We ran r²SCAN+rVV10 on ScGaBr4 [C2/m] and found that its depth of the monolayer conduction band minimum below the vacuum level is 4.45 eV, its monolayer thickness t (top to bottom atomic plane) is 3.08 angstrom, its interlayer distance in the bulk crystal is 6.08 angstrom and its d_min (interlayer, atom to atom) is 3.74 angstrom. We ran r²SCAN+rVV10 on Br2 S2 Ta1 [P-1] and found that its depth of the monolayer conduction band minimum below the vacuum level is 3.76 eV, its monolayer thickness t (top to bottom atomic plane) is 4.07 angstrom, its single-layer strain on separation from the parent crystal is 0.0 %, its interlayer distance in the bulk crystal is 6.54 angstrom and its d_min (interlayer, atom to atom) is 3.62 angstrom. We ran r²SCAN+rVV10 on Ge1 Mn1 S4 [C2/m] and found that its depth of the monolayer conduction band minimum below the vacuum level is 5.96 eV, its monolayer thickness t (top to bottom atomic plane) is 2.71 angstrom, its interlayer distance in the bulk crystal is 5.76 angstrom and its d_min (interlayer, atom to atom) is 3.60 angstrom. We ran r²SCAN+rVV10 on SrPd2F6 [C2/m] and found that its depth of the monolayer conduction band minimum below the vacuum level is 6.12 eV, its monolayer thickness t (top to bottom atomic plane) is 3.08 angstrom, its interlayer distance in the bulk crystal is 5.46 angstrom and its d_min (interlayer, atom to atom) is 2.90 angstrom. When Rh1 S4 Ta1 [Pmn21] is calculated with r²SCAN+rVV10, the depth of the monolayer conduction band minimum below the vacuum level is 5.51 eV, the monolayer thickness t (top to bottom atomic plane) is 3.20 angstrom, the single-layer strain on separation from the parent crystal is 0.0 %, the interlayer distance in the bulk crystal is 5.90 angstrom and the d_min (interlayer, atom to atom) is 3.51 angstrom.